Computed values

Formula	Symmetry	System	Theory	Phonon thermal conductivity along the c axis at room temperature from r2SCAN Boltzmann transport calculations [W/mK]
ZrSrN2	No. 166	temperature: 300	r²SCAN	3.66
MoRbSbO6	No. 46	temperature: 300	r²SCAN	1.70
InMg2CuSe4	No. 121	temperature: 300	r²SCAN	5.84
ScSbTe3	No. 156	temperature: 300	r2SCAN+rVV10	0.74
HfPtO4	No. 10	temperature: 300	r²SCAN	3.67